Calculations on Sc2ZrGa6 (P6/mmm, No. 191) with r2SCAN yield a mean interband ε2 from 800 to 2500 nm of 29.

Calculations on Mg2Ir3Si (Cmmm, No. 65) with r2SCAN yield a mean interband ε2 from 800 to 2500 nm of 18.

Calculations on MgHfZr2 (R-3m, No. 166) with r2SCAN yield a mean interband ε2 from 800 to 2500 nm of 37.

With r2SCAN, we obtain for Co2NiRh (I4/mmm, No. 139) a mean interband ε2 from 800 to 2500 nm of 48.